DFT results

β-Nb3Br8 was studied in r²SCAN+D3 (remark: in its own antiferromagnetic order), where its magnetic moment equals 0.00 μB/formula unit. Ba4Zn3 in R-3m, #166 was studied in r2SCAN meta-GGA, where its magnetic moment equals 0.17 μB per formula unit. Within r²SCAN+rVV10, Ta6CN2 in P-31c, #163 is found to have a total spin moment of 0.00 μB/formula unit. Mg9NiAg6 in Pm-3m, #221 was studied in r2SCAN meta-GGA, where its total magnetic moment per formula unit equals 0.00 μB. hexagonal Co3N was studied in r2SCAN meta-GGA (remark: other calculations of this phase find no net moment), where its magnetic moment per formula unit equals 3.72 μB. Within optB86b-vdW, CrFe2Co in I-4m2 (remark: another spin order may be lower) is found to have a magnetic moment of 0.69 μB per formula unit. GaCrF4 in C2/c, #15 was studied in r²SCAN+U, where its magnetic moment per formula unit equals 0.00 μB. Within r2SCAN meta-GGA, SrMg2P2 in P-3m1, #164 is found to have a net moment of 0.00 μB/formula unit. Within HSE06 hybrid DFT, HfMnAu6 in C2/m is found to have a net moment of 4.65 μB/formula unit. Pt2OCl2 in I4_1/amd, #141 was studied in r²SCAN+rVV10, where its M_tot equals 0.00 μB per formula unit. IrV(BO3)2 in R-3 was studied in r²SCAN+U, where its magnetic moment equals 0.00 μB per formula unit. Li4Ga3H12(BH4) in P1 was studied in r2SCAN meta-GGA, where its net moment per formula unit equals 0.00 μB.